When SrAg3Ge in P4/nmm, tetragonal is calculated with r2SCAN meta-GGA, the E_form is -0.26 eV per atom.
We ran r2SCAN meta-GGA on Ba2CaRuSb3 in P-1, triclinic and found that its E_form is -0.91 eV per atom.
When HfTiNbCu in P4mm, tetragonal is calculated with r2SCAN meta-GGA, the E_form is -0.01 eV per atom.
We ran r2SCAN meta-GGA on Mn6Ga5 in C2/m, monoclinic and found that its E_form is -0.17 eV per atom.
When IrZn2Ga in P63/mmc, hexagonal is calculated with r2SCAN meta-GGA, the E_form is -0.33 eV per atom.
We ran MACE-MPA-0 (machine-learned potential) on Hf3Si3N8 in R-3m, rhombohedral and found that its E_form is -1.05 eV per atom.
We ran r2SCAN+rVV10 on Cs5Au2HCl in Cmcm, orthorhombic and found that its E_form is -0.67 eV per atom.
When C15 ZrCr2 in Fd-3m, cubic is calculated with GGA-PBE, the E_form is -0.04 eV per atom.
We ran PET-OMat-S (machine-learned potential) on Ta3W6Ti2Nb in Immm, orthorhombic and found that its E_form is -0.03 eV per atom.
When LiTiCoSi in F-43m is calculated with r2SCAN meta-GGA, the E_form is -0.59 eV per atom.
We ran r2SCAN+SOC on Hf6Sb2As in P-62m, hexagonal and found that its E_form is -0.63 eV per atom.
When iridium(IV) selenide (IrSe2) in Pnma, orthorhombic is calculated with MS2, the E_form is -0.31 eV per atom.